Ca3Se2Te (space group P-3m1) by PET-OMAD-S (machine-learned potential) → absolute entropy at 298.15 K 223.14 J/(mol K)
V3B2 (space group P4/mbm) by r²SCAN → formation energy relative to the convex hull 0.0 meV per atom, E_coh 6.08 eV atom⁻¹, density of states at the Fermi level 0.31 per eV per atom, bare linear specific-heat coefficient γb 3.65 mJ/(mol K²), mass per unit volume 5.93 g/cc; vs observed: density = 5.83 g/cm³ (X-ray)
Ti9N (space group R-3m), double counting: fixed, bands: pbesol, kelvin: 600 by PBEsol+DMFT at 600 K with a fixed double counting → proportion of states on the magnetic ions at the poorer edge of the DMFT band gap, defined as 0 if the gap is absent or set by a broad band 0.00 %, electronic heat capacity coefficient by DMFT 46 mJ/(mol K²)
Sc3Ni2Hg (space group P4/mmm) by PBEsol+DMFT → electronic specific-heat coefficient γ 11.154 mJ/(mol K²)
V3Se (space group I-42m) by PBEsol+DMFT → electronic specific-heat coefficient γ 15.788 mJ/(mol K²)
Zr3Rh4Sn (space group Pm) by r²SCAN → formation energy relative to the convex hull 85 meV per atom, E_coh 6.05 eV atom⁻¹, density of states at the Fermi level 0.52 per eV per atom, bare linear specific-heat coefficient γb 9.76 mJ/(mol K²), mass per unit volume 9.36 g/cc, DFT+SOC formation energy -0.785 eV atom⁻¹
CaAg8Ga4 (space group I4/mmm) by r²SCAN → formation energy relative to the convex hull 31 meV per atom, E_coh 2.93 eV atom⁻¹, density of states at the Fermi level 0.25 per eV per atom, bare linear specific-heat coefficient γb 7.7 mJ/(mol K²), mass per unit volume 8.47 g/cc
Au4Zn2Ga (space group Cmcm) by r²SCAN → formation energy relative to the convex hull 64 meV per atom, E_coh 2.92 eV atom⁻¹, density of states at the Fermi level 0.27 per eV per atom, bare linear specific-heat coefficient γb 4.55 mJ/(mol K²), mass per unit volume 13.98 g/cc, DFT+SOC formation energy -0.143 eV atom⁻¹
amorphous WTiAl (atomic ratio W:Ti:Al = 63:19:18) by r²SCAN (remark: a learned potential made the glass; some cells are partly ordered) → vibrational entropy (300 K) 4.01 k_B per atom, zero-point energy 33.3 meV per atom
orthorhombic aluminium molybdate (Al2Mo3O12) by r²SCAN, harmonic → upper-to-lower edge frequency ratio of the lowest phonon band gap (r2SCAN, 1 if no gap) 1.02, zero-point energy EZP from r2SCAN phonons 79.8 meV per atom, r2SCAN phonon entropy Sph(298 K) 314 J/(mol K); vs observed: Al2Mo3O12 (P21/c): standard entropy = 286.6 J/(mol K)
CuAlTeSe (space group Cc) by r²SCAN+rVV10, quasi-harmonic to first order, at constant pressure, with the electrons' part, if any → constant-pressure heat capacity Cp at 300 K computed with the r2SCAN functional 93.6 J/(mol K)
ZrAlC2 (space group P4/mmm) by PBEsol → linear CTE α_avg (300 K) 10.61 10⁻⁶/K, CTE perpendicular to c at 300 K 10.20 10⁻⁶/K, αc at 300 K 11.44 10⁻⁶/K, Grüneisen γ(300 K) 2.156, isobaric heat capacity Cp at T = 300 K 82.68 J/(mol K), absolute entropy at 298.15 K 77.92 J/(mol K)
amorphous Ta71N29 by r²SCAN (remark: a learned potential made the glass; some cells are partly ordered) → vibrational entropy (300 K) 3.60 k_B per atom, zero-point energy 45.5 meV per atom
HfZrTiNi3PdAs4 (space group Pm) by r²SCAN → formation energy relative to the convex hull 29 meV per atom, E_coh 5.01 eV atom⁻¹, density of states at the Fermi level 0.15 per eV per atom, bare linear specific-heat coefficient γb 3.7 mJ/(mol K²), mass per unit volume 8.54 g/cc, DFT+SOC formation energy -0.804 eV atom⁻¹
Y4N2Te2S (space group C2/m) by r²SCAN → Cv(50 K) 60.3 J/(mol K), Cv(100 K) 124.2 J/(mol K), Cv(200 K) 178.2 J/(mol K), Cv(298 K) 198.9 J/(mol K), Cv(600 K) 216.9 J/(mol K), Cv(1000 K) 221.4 J/(mol K)
Ni2IrPt2 (space group R-3m) by r²SCAN → formation energy relative to the convex hull 104 meV per atom, E_coh 5.56 eV atom⁻¹, density of states at the Fermi level 1.29 per eV per atom, bare linear specific-heat coefficient γb 15.15 mJ/(mol K²), mass per unit volume 17.19 g/cc, DFT+SOC formation energy -0.002 eV atom⁻¹